Task: estimate the r2SCAN+rVV10 with HSE06 band edges result for O-site C in tetragonal bismuthyl chloride (P4/nmm) (remark: further charges may be stable).
Answer: unpaired electron count at charge +4 0.00, unpaired electron count at charge +3 1, unpaired electron count at charge +2 0.00 and unpaired electron count at charge -2 0.00

Q: What does r2SCAN give for La2Pd6Sb (R-3m)?
A: The mass density is 9.49 g/cm^3, the formation energy ΔEcp relative to the most competing phases is 29 meV/atom, the cohesive energy Ec is 4.73 eV atom⁻¹ and the N(EF) is 0.59 per eV per atom.